Simulation summary

| formula | symmetry | functional | result |
|---|---|---|---|
| CdHg2S2Se | Cmc21 | Stillinger-Weber (force field) | unit cell volume (Z = 4) 623.1 Å³ |
| half-Heusler TiPtGe | F-43m | DFT-PBE | cell volume V (12 atoms) 214.5 Å³ |
| LaCuF6 | R-3 | DFT (r2SCAN) | unit cell volume (hexagonal axes, 24 atoms) 346.1 Å³ |
| BiO2 (bismuth dioxide) | C2/c | r2SCAN+U+rVV10 | conventional cell volume 335.8 Å³; number of atoms in the cell 24 |
| CaCu9In2 | R-3m | DFT (r2SCAN) | volume of the conventional unit cell (hexagonal axes) 524.9 Å³; number of formula units Z 3 |
| Zr3CoNi2Ga3 | P-62m | hybrid DFT (HSE06) | cell volume V 139.0 Å³; number of atoms in the cell 9; volume per atom 15.44 Å³ |
| TiCu2 | P6/mmm | optB88-vdW | unit cell volume (3 atoms) 39.92 Å³ |
| ZrAl3-type Pd3Tl | I4/mmm | DFT (r2SCAN) | unit cell volume 264.5 Å³; number of atoms in the cell 16 |
| V3Mo3Ge2Si | P-62m | DFT-PBEsol | volume of the conventional unit cell 127.4 Å³; number of formula units Z 1 |
| Mo3Se4S2 | Cmcm | DFT (r2SCAN) | unit cell volume (Z = 4) 751.3 Å³; volume per atom 20.87 Å³ |
| AlOBr (aluminum oxybromide) | Pmmn | DFT (r2SCAN) | conventional cell volume 102.2 Å³; number of formula units Z 2 |
| CsRbK4Te2H2 | I4/mmm | DFT (LDA) | conventional cell volume (20 atoms) 599.4 Å³; volume per atom 29.97 Å³ |
| Fe2Pt2SnSb | R3m | DFT-PBEsol | cell volume V (hexagonal axes) 336.4 Å³; number of atoms in the cell 18; volume per atom 18.69 Å³ |
| CeRuRh | Imma | DFT (r2SCAN) | volume of the unit cell (Z = 4) 213.1 Å³ |
| LaMgAgGe2 | I-4m2 | DFT (r2SCAN) | conventional cell volume (Z = 2) 215.0 Å³ |
| CuNi2O4 | I41/amd | hybrid DFT (HSE06) | cell volume V 271.0 Å³; number of formula units Z 4; volume per atom 9.680 Å³ |
| Fr2NbAtBr5 | I4mm | r2SCAN+rVV10 | volume of the unit cell (Z = 2) 673.7 Å³ |
| 1T-palladium diselenide | - | TM | unit cell volume 59.20 Å³; number of formula units Z 1 |
| Al2AsSb | P3m1 | DFT-PBEsol | cell volume 311.1 Å³; number of atoms in the cell 12 |
| Ca15Mg6Sb4As2S12 | P3 | r2SCAN+rVV10 | volume of the unit cell (39 atoms) 982.8 Å³ |
| CaAgCl3 | R3c | r2SCAN+rVV10 | unit cell volume (hexagonal axes, 30 atoms) 755.7 Å³ |
| ScSnNbO6 | Pbca | DFT (r2SCAN) | volume of the conventional unit cell (Z = 8) 898.6 Å³ |
| CaLa2Ag3Au3 | P-62m | DFT-PBEsol | conventional cell volume 207.9 Å³; number of formula units Z 1; volume per atom 23.10 Å³ |
| KSnAs | R3m | MS2 | volume of the conventional unit cell (hexagonal axes, Z = 3) 283.2 Å³; volume per atom 31.46 Å³ |